Simulation summary

r²SCAN+rVV10 with HSE06 band edges run on film of Rh(001) on β-NaFeO2-type LiGaO2(010) finished: electron barrier = 1.75 eV
r2SCAN run on Fe3Co2Ga3 [R3m] finished: net moment = 1.24 μB/atom
r²SCAN+U+rVV10 run on NiSO3·6H2O [R3] finished: hole mass (in the ab plane) = 17 m_e, hole mass (along c) = 25 m_e
r2SCAN run on Ce5Y3N8 [R-3m] finished: mean Bader charge (Ce) = 1.78 e, mean Bader charge (Y) = 1.92 e, mean Bader charge (N) = -1.83 e